{"formula": "La4Ge2Te", "sg": "I-42d", "xc": "r2SCAN", "bulk modulus (K) [GPa]": 46.6}